With MACE-MPA-0 (machine-learned potential), we obtain for Ba2Lu2O5 (P4/mmm) (+3% biaxial strain in the (001) plane, other dimensions held) an E(ε) − E(0) of 26.31 meV per atom and a mean biaxial stress (tension positive) of 7.452 GPa.
Calculations on Pt2AuSn4 (R-3m) (+1% biaxial strain in the (0001) plane) with PET-OMat-S (machine-learned potential) yield an E(ε) − E(0) of 1.868 meV per atom and a mean biaxial stress (tension positive) of 1.302 GPa.
With Stillinger-Weber (force field), we obtain for ZnS (P6_3mc) (+0.5% uniaxial strain along [1-100]) an E(ε) − E(0) of 0.092 meV per atom and an applied uniaxial stress (σ > 0 for tension) of 0.296 GPa.
With r2SCAN, we obtain for GaSb (R-3m) (+2% uniaxial strain along [0001]) an E(ε) − E(0) of 3.659 meV per atom and an applied uniaxial stress (σ > 0 for tension) of 1.975 GPa.
With LDA, we obtain for Hg6S4SeTe (P3m1) (-3% uniaxial strain along [11-20], other dimensions held) an E(ε) − E(0) of 5.858 meV per atom and an applied uniaxial stress (σ > 0 for tension) of -2.414 GPa.
Calculations on GaAl3P2Sb2 (P-4m2) (+2% uniaxial strain along [001], other dimensions held) with r2SCAN yield an E(ε) − E(0) of 3.116 meV per atom and an applied uniaxial stress (σ > 0 for tension) of 2.023 GPa.
Calculations on Zr4VMo5Ir2 (Amm2) (+1.2% shear strain between [100] and [001]) with MACE-MPA-0 (machine-learned potential) yield an E(ε) − E(0) of 0.454 meV per atom and a shear stress τ of 0.688 GPa.
With optB88-vdW, we obtain for Cs2SeI4 (I4/mmm) (+2.4% biaxial strain in the (001) plane, other dimensions held) an E(ε) − E(0) of 3.933 meV per atom and a mean biaxial stress (tension positive) of 0.489 GPa.
With r2SCAN+D3(BJ), we obtain for V2Se3 (C2/m) (-0.8% uniaxial strain along [010]) an E(ε) − E(0) of 0.715 meV per atom and an applied uniaxial stress (σ > 0 for tension) of -1.446 GPa.
Calculations on AgHg2GaTe4 (I-42m) (+2.4% biaxial strain in the (001) plane) with r2SCAN yield an E(ε) − E(0) of 4.712 meV per atom and a mean biaxial stress (tension positive) of 0.927 GPa.
With PET-OMat-S (machine-learned potential), we obtain for Pd6NiBi (P4/mmm) (-2% uniaxial strain along [001]) an E(ε) − E(0) of 1.038 meV per atom and an applied uniaxial stress (σ > 0 for tension) of -0.952 GPa.
With PBEsol, we obtain for cubic Mg2Si (+0.8% uniaxial strain along [111]) an E(ε) − E(0) of 0.382 meV per atom and an applied uniaxial stress (σ > 0 for tension) of 0.860 GPa.
With LDA, we obtain for a sheet of Ge2SeTe (-1.5% biaxial strain in its plane) an E(ε) − E(0) of 4.371 meV per atom and an avg. in-plane σ_2D (tension > 0) of -1.125 N/m.
Calculations on ordered Hg0.2Zn0.8Te (I-4m2) (+2.4% shear strain between [100] and [001]) with r2SCAN yield an E(ε) − E(0) of 1.585 meV per atom and a shear stress τ of 0.710 GPa.
Calculations on ordered AlAs0.5Sb0.5 (R3m) (-1% uniaxial strain along [11-20]) with r2SCAN yield an E(ε) − E(0) of 0.821 meV per atom and an applied uniaxial stress (σ > 0 for tension) of -0.998 GPa.
With WC, we obtain for ordered GaP0.5As0.5 (P3m1) (+1% biaxial strain in the (0001) plane, other dimensions held) an E(ε) − E(0) of 2.511 meV per atom and a mean biaxial stress (tension positive) of 1.875 GPa.
Calculations on In3AlPAs3 (R3m) (-3% uniaxial strain along [1-100]) with MACE-MPA-0 (machine-learned potential) yield an E(ε) − E(0) of 5.127 meV per atom and an applied uniaxial stress (σ > 0 for tension) of -1.977 GPa.
With PBEsol, we obtain for MgZn5Te6 (P3m1) (-0.8% biaxial strain in the (10-10) plane) an E(ε) − E(0) of 0.995 meV per atom and a mean biaxial stress (tension positive) of -0.699 GPa.
With r2SCAN, we obtain for C15 NbCo2 (-3% uniaxial strain along [001]) an E(ε) − E(0) of 10.59 meV per atom and an applied uniaxial stress (σ > 0 for tension) of -8.977 GPa.
Calculations on MgZnO2 (Cmmm) (-1.5% biaxial strain in the (001) plane) with MS1 yield an E(ε) − E(0) of 2.017 meV per atom and a mean biaxial stress (tension positive) of -2.119 GPa.
With rVV10, we obtain for C2Cl4N3P (Cmcm) (+0.75% biaxial strain in the (010) plane) an E(ε) − E(0) of 0.160 meV per atom and a mean biaxial stress (tension positive) of 0.174 GPa.
With MACE-MPA-0+D3(BJ) (machine-learned potential), we obtain for WMoSSe3 (Pm) (-1.6% uniaxial strain along [010]) an E(ε) − E(0) of 3.247 meV per atom and an applied uniaxial stress (σ > 0 for tension) of -3.281 GPa.
With r2SCAN+rVV10, we obtain for B6P2AsSb3 (P3m1) (-1.6% biaxial strain in the (10-10) plane) an E(ε) − E(0) of 8.344 meV per atom and a mean biaxial stress (tension positive) of -5.654 GPa.
Calculations on ordered Ge0.875Si0.125 (Cm) (+0.75% uniaxial strain along [100]) with LDA yield an E(ε) − E(0) of 0.516 meV per atom and an applied uniaxial stress (σ > 0 for tension) of 1.048 GPa.
Calculations on AgBS2 (I-42d) (-3% biaxial strain in the (001) plane, other dimensions held) with PBEsol yield an E(ε) − E(0) of 24.28 meV per atom and a mean biaxial stress (tension positive) of -8.669 GPa.
Calculations on Al2NP (Pmc2_1) (-4.5% uniaxial strain along [010]) with SevenNet-l3i5+D3(BJ) (machine-learned potential) yield an E(ε) − E(0) of 9.625 meV per atom and an applied uniaxial stress (σ > 0 for tension) of -4.791 GPa.
Calculations on tungstenite (WS2) (P6_3/mmc) (-2% biaxial strain in the (0001) plane) with GFN1-xTB (tight binding) (remark: doubtful: it relaxed to a cell whose proportions differ from the given one's by over 8%) yield an E(ε) − E(0) of 10.62 meV per atom and a mean biaxial stress (tension positive) of -5.168 GPa.
Calculations on HgZn3SSe3 (Cm) (+2.4% biaxial strain in the (001) plane) with Stillinger-Weber (force field) yield an E(ε) − E(0) of 8.475 meV per atom and a mean biaxial stress (tension positive) of 2.416 GPa.
With optB88-vdW, we obtain for beta-cristobalite SiO2 (I-42d) (-2% uniaxial strain along [110]) an E(ε) − E(0) of 0.687 meV per atom and an applied uniaxial stress (σ > 0 for tension) of -0.814 GPa.
With r2SCAN, we obtain for rock-salt SrO (Fm-3m) (+1.6% biaxial strain in the (001) plane, other dimensions held) an E(ε) − E(0) of 5.992 meV per atom and a mean biaxial stress (tension positive) of 3.330 GPa.
With MS0, we obtain for RbSrCO3F (P-6m2) (+2% biaxial strain in the (10-10) plane, other dimensions held) an E(ε) − E(0) of 3.624 meV per atom and a mean biaxial stress (tension positive) of 2.021 GPa.
With r2SCAN+rVV10, we obtain for a two-dimensional structure of SnSeTe (+1% biaxial strain in its plane) an E(ε) − E(0) of 1.280 meV per atom and an avg. in-plane σ_2D (tension > 0) of 0.857 N/m.